Calculated properties

Within r2SCAN meta-GGA, CdAs2PbO6 [R3] is found to have a cell volume (hexagonal axes) of 507.2 Å³, a number of formula units Z of 3 and a volume per atom of 16.91 Å³.